| Crystal | Space group | Case | Functional | Remark | Result | expt. |
|---|---|---|---|---|---|---|
| CaGeO3 perovskite | Pnma | - | DFT-r2SCAN | - | vibrational entropy (50 K) 2.5 J/(mol K); vibrational entropy (100 K) 15.5 J/(mol K); vibrational entropy (200 K) 52.0 J/(mol K); vibrational entropy (298 K) 86.0 J/(mol K); vibrational entropy (600 K) 160.5 J/(mol K); vibrational entropy (1000 K) 221.5 J/(mol K) | CaGeO3 (triclinic, P-1): standard entropy 87.4 J/(mol K) (298 K) |
| YB$_4$ (yttrium tetraboride) | No. 127 | - | r2SCAN, harmonic | - | ratio of the lowest phonon gap's upper edge to its lower (1 if there is no gap) by r2SCAN 1.31; zero-point energy by r2SCAN 105.4 meV per atom; vibrational entropy at 298 K by r2SCAN 58.5 J/(mol K) | - |
| Ga2 Ge1 Rh2 | No. 164 | - | PBEsol+DMFT | - | electronic heat capacity coefficient γ 6.090 mJ/(mol K²) | - |
| (001) P1 Sc1 Ti1 surface | No. 129 | 14.1 Å film | PBEsol+DMFT | - | electronic heat capacity coefficient γ 6.285 mJ/(mol K²) | - |
| Ga3 La3 Si1 | No. 44 | - | DFT-r2SCAN | - | energy above hull 25 meV/atom; cohesive energy 4.34 eV/atom; states at Fermi level 0.63 per eV per atom; unenhanced Sommerfeld coefficient 10.36 mJ/(mol K²); density 6.01 g/cm³ | - |
| B4 Nb1 Sc1 | No. 71 | - | DFT-r2SCAN | - | energy above hull 16 meV/atom; cohesive energy 6.83 eV/atom; states at Fermi level 0.13 per eV per atom; unenhanced Sommerfeld coefficient 1.80 mJ/(mol K²); density 5.30 g/cm³ | - |
| Ta1 Te4 Zr1 | No. 164 | - | PBEsol+DMFT at 600 K with a fixed double counting | - | magnetic ions' share of the states at the poorer edge of the gap by DMFT, taken as 0 if there is no gap or a wide band sets it 0.00 %; electronic heat capacity coefficient by DMFT 10.02 mJ/(mol K²) | - |
| Al1 F6 Rh1 | No. 148 | - | DFT-r2SCAN | - | mean linear thermal expansion coefficient at 300 K 13.10 10⁻⁶/K; thermal expansion coefficient across the c axis at 300 K 16.73 10⁻⁶/K; thermal expansion coefficient along the c axis at 300 K 5.835 10⁻⁶/K; mean Grüneisen parameter at 300 K 0.720; heat capacity at constant pressure at 300 K 153.84 J/(mol K); entropy at 298.15 K 143.44 J/(mol K) | - |
| In1 Nb1 | No. 166 | - | PBEsol+DMFT | - | electronic heat capacity coefficient γ 4.008 mJ/(mol K²) | - |
| In2 La3 | No. 71 | - | DFT-r2SCAN | - | energy above hull 17 meV/atom; cohesive energy 3.87 eV/atom; states at Fermi level 0.74 per eV per atom; unenhanced Sommerfeld coefficient 8.65 mJ/(mol K²); density 6.67 g/cm³ | - |
| Cs3VO(CO3)(O2)2 | Cm | - | DFT-r2SCAN | - | vibrational entropy (50 K) 69 J/(mol K); vibrational entropy (100 K) 151 J/(mol K); vibrational entropy (200 K) 273 J/(mol K); vibrational entropy (298 K) 361 J/(mol K); vibrational entropy (600 K) 547 J/(mol K); vibrational entropy (1000 K) 701 J/(mol K) | - |
| Al5 Cu4 Mn1 | No. 123 | -2.25% biaxial strain in the (100) plane | PBEsol+DMFT | - | electronic heat capacity coefficient γ 30.84 mJ/(mol K²) | - |
| La2PdZn5 | Cmcm | - | DFT-r2SCAN | - | energy above hull 29 meV/atom; cohesive energy 2.89 eV/atom; states at Fermi level 0.58 per eV per atom; unenhanced Sommerfeld coefficient 10.88 mJ/(mol K²); density 7.25 g/cm³ | - |
| Li4ZnRuO6 | C2 | - | DFT-r2SCAN | - | energy above hull 32 meV/atom; cohesive energy 4.31 eV/atom; states at Fermi level 0.23 per eV per atom; unenhanced Sommerfeld coefficient 6.4 mJ/(mol K²); density 4.52 g/cm³ | - |
| Al1 In2 N3 | No. 36 | - | r2SCAN, harmonic, at constant volume | - | harmonic heat capacity at 298 K by r2SCAN 108.0 J/(mol K) | - |
| amorphous Fe66B13Co11Mo10 | - | - | DFT-r2SCAN | a learned potential made the glass | vibrational entropy at 300 K 3.28 k_B per atom; zero-point energy 43.3 meV/atom | - |
| Ti2AuZn | Pmmm | - | DFT-r2SCAN | - | energy above hull 27 meV/atom; cohesive energy 3.92 eV/atom; states at Fermi level 0.64 per eV per atom; unenhanced Sommerfeld coefficient 6.04 mJ/(mol K²); density 9.21 g/cm³; formation energy with spin-orbit coupling -0.381 eV/atom | - |
| Au1 Pt9 Zr2 | No. 123 | - | DFT-r2SCAN | - | energy above hull 11 meV/atom; cohesive energy 6.25 eV/atom; states at Fermi level 0.64 per eV per atom; unenhanced Sommerfeld coefficient 18.0 mJ/(mol K²); density 18.32 g/cm³; formation energy with spin-orbit coupling -0.726 eV/atom | - |
| In1 Mo3 N5 | No. 156 | - | PET-MAD, harmonic, on a structure that the potential relaxed and DFT didn't | - | ratio of the lowest phonon gap's upper edge to its lower (1 if there is no gap) by a learned potential 1.28; zero-point energy by a learned potential 77.4 meV per atom; vibrational entropy at 298 K by a learned potential 144.9 J/(mol K) | - |
| Cr1 Ga1 Ni14 | No. 123 | - | DFT-r2SCAN | - | energy above hull 23 meV/atom; cohesive energy 4.51 eV/atom; states at Fermi level 0.94 per eV per atom; unenhanced Sommerfeld coefficient 35.5 mJ/(mol K²); density 9.05 g/cm³ | - |
| Nb2 Rh1 Ti3 | No. 65 | - | DFT-r2SCAN | - | energy above hull 57 meV/atom; cohesive energy 5.67 eV/atom; states at Fermi level 1.05 per eV per atom; unenhanced Sommerfeld coefficient 14.88 mJ/(mol K²); density 7.32 g/cm³ | - |
| Ir1 Rh2 Sn4 | No. 12 | - | DFT-r2SCAN | - | energy above hull 48 meV/atom; cohesive energy 4.79 eV/atom; states at Fermi level 0.40 per eV per atom; unenhanced Sommerfeld coefficient 6.58 mJ/(mol K²); density 9.84 g/cm³; formation energy with spin-orbit coupling -0.350 eV/atom | - |
| Pt2 Sn2 Zn3 | No. 194 | - | DFT-r2SCAN | - | energy above hull 0.0 meV/atom; cohesive energy 3.66 eV/atom; states at Fermi level 0.25 per eV per atom; unenhanced Sommerfeld coefficient 4.13 mJ/(mol K²); density 10.77 g/cm³; formation energy with spin-orbit coupling -0.458 eV/atom | - |
| EuYCl4 | C2/c | - | r2SCAN+rVV10 | - | energy above hull 52 meV/atom; cohesive energy 4.59 eV/atom; states at Fermi level 0.07 per eV per atom; unenhanced Sommerfeld coefficient 0.96 mJ/(mol K²); density 4.28 g/cm³ | - |